Calculated properties

MnCo₂Ge (I4/mmm) / HSE12s (remark: another spin order may be lower) / magnetic moment per formula unit 8.16 μB
CuBiSb₂ (P3) / r2SCAN+rVV10 / magnetic moment 0.00 μB/formula unit
MgHfB₄ (P6/mmm) / PBEsol / magnetic moment 0.00 μB/formula unit
Co₂TaAsO₆ (R-3) / r2SCAN+U+rVV10 (remark: the magnetic order is undecided) / total magnetic moment 0.00 μB/formula unit
Ba₃Ir(CN)₃ (P-6) / r2SCAN / total spin moment 0.00 μB/formula unit
Sr₃Si₂N₂ (P2₁/m) / r2SCAN / net magnetic moment 0.00 μB/formula unit
Zr₂W₃Si (P6₃/mmc) / r2SCAN / magnetic moment 0.00 μB per formula unit
BaCuO₂ (P3₁21) / r2SCAN / total magnetic moment per formula unit 1.0 μB
VMnFeMg (F-43m) / PBEsol (remark: doubtful; another spin order may be lower) / net magnetic moment 1.97 μB per formula unit
Dy2PdZn16 (R3m) / r2SCAN (remark: 4f moments left out) / total magnetic moment 0.00 μB per formula unit
Li₂La₂Pr₄Ga (I4/mmm) / PBEsol (remark: 4f moments left out) / magnetic moment 0.00 μB/formula unit
Ca₄Tl₃Ge₄ (C2/m) / r2SCAN / total magnetic moment 0.00 μB/formula unit
Mn4N (Pm-3m) / AM05 / total magnetic moment 1.42 μB per formula unit
Zn₄Ge₂O₇(O₃) (Imm2) / r2SCAN / magnetic moment per formula unit 0.00 μB
CsMnGeTe4 (I222) / PBE / net magnetic moment 0.00 μB/formula unit
Na₂LaYS₄ (R-3m) / r2SCAN+rVV10 / magnetic moment per formula unit 0.00 μB